Simulation summary

| Formula | Symmetry | Theory | Result |
|---|---|---|---|
| Ga3N2Y7 | Cmmm, #65 | r2SCAN meta-GGA | interband ε2 at 3 eV 11; interband ε2 at 5 eV 7.5 |
| Co4CrHf | F-43m, #216 | r2SCAN meta-GGA | interband ε2 at 3 eV 15; interband ε2 at 5 eV 8.0 |
| Bi4SbSr2 | Fmmm, #69 | r2SCAN+rVV10 | interband ε2 at 0.5 eV 130; interband ε2 at 0.75 eV 52; interband ε2 at 1 eV 34; interband ε2 at 1.25 eV 24; interband ε2 at 1.5 eV 16; interband ε2 at 2 eV 7.1 |
| C2Hf4InZn | P-6m2, #187 | r2SCAN meta-GGA | interband ε2 at 0.5 eV 25; interband ε2 at 0.75 eV 31; interband ε2 at 1 eV 28; interband ε2 at 1.25 eV 20; interband ε2 at 1.5 eV 19; interband ε2 at 2 eV 12 |